Calculated properties

Ag$_2$BiS$_4$Sc (space group P2/m, monoclinic), positive charge carriers (holes) / r²SCAN + spin-orbit coupling (remark: The undoped crystal's own electrons and holes change the coefficient by 10 μV/K or more up to 10¹⁸ per cm³ at 900 K, and the second set's often at heavier doping and lower temperature too. Those values hang on the gap, and on giving electrons and holes the same relaxation time. r2SCAN usually makes a gap too narrow. HSE06 gives these bands a gap of 1.15 eV) / thermopower S with 1e+18 carriers/cm³ at 600 K 541 uV/K / thermopower S with 1e+19 carriers/cm³ at 600 K 352 uV/K / thermopower S with 1e+20 carriers/cm³ at 600 K 210 uV/K / thermopower S with 1e+21 carriers/cm³ at 600 K 88 uV/K
HfSnTiZr (space group P4mm, tetragonal) / PET-OMat-S (machine-learned potential) / formation energy from the elements -0.2 eV/atom
AgGaSeTe (space group I2$_1$2$_1$2$_1$, orthorhombic) / r²SCAN+rVV10 and r²SCAN / maximum longitudinal piezoelectric modulus e 0.18 C/m² / magnitude of d$_h$ 0.0 pC/N / maximum k_t² 0.4 % / maximum effective transverse piezoelectric coefficient e$_{31}$,f 0.30 C/m² / largest energy harvesting figure of merit e$_{31}$,f²/ε 0.88 GPa
non-crystalline Se-Ge-As (30 at.% Ge and 21 at.% As, balance Se) / r²SCAN+rVV10 (remark: a learned potential made the glass) / density d 4.51 g/cm^3
BaZnOS (space group Cmcm), holes / HSE06 + spin-orbit coupling / thermopower S with 1e+18 carriers/cm³ at 300 K 489 uV/K / thermopower S with 1e+19 carriers/cm³ at 300 K 294 uV/K / thermopower S with 1e+20 carriers/cm³ at 300 K 122 uV/K / thermopower S with 1e+21 carriers/cm³ at 300 K 34 uV/K
HfP$_2$Sc (space group P4/mmm, tetragonal) / r2SCAN / formation energy from the elements -1.6 eV/atom
V6O7F5 (space group P1) / r²SCAN+U / electron effective mass m$_n$* (density of states) 3.7 mₑ / 300 K effective density of conduction-band states N$_C$ 1.8e+20 per cm³ / E(next same-spin CB) − E(lowest CB) 0.12 eV / energy of the opposite-spin conduction band minimum above the CBM 1.33 eV / m$_h$* 3.8 mₑ / DOS effective mass m*$_{DOS}$ (holes) 3.8 mₑ
N$_5$Ta$_4$W (space group P$\bar{6}$m2, hexagonal) / r2SCAN / volume per atom 11 Å^3/atom
MgSe$_2$Zn (space group P3m1, trigonal), positive charge carriers (holes) / HSE06 + spin-orbit coupling / thermopower S with 1e+18 carriers/cm³ at 900 K 690 uV/K / thermopower S with 1e+19 carriers/cm³ at 900 K 492 uV/K / thermopower S with 1e+20 carriers/cm³ at 900 K 298 uV/K / thermopower S with 1e+21 carriers/cm³ at 900 K 131 uV/K
Co$_2$La$_5$Pd (space group I4/mcm, tetragonal) / r2SCAN / 4d orbital population per Pd atom (occupied states) 9.3 / DOS-weighted average of E − E$_F$ over occupied Pd 4d states -3.11 eV
Al$_2$CaTe$_4$ (space group P4/nbm, tetragonal) / r²SCAN+rVV10 / average on-site force constant of Ca 32 N/m / average on-site force constant of Al 135 N/m / average on-site force constant of Te 101 N/m
Be$_2$STe$_3$Zn$_2$ (space group R3m, rhombohedral) / PBEsol / volume per atom 23 Å^3/atom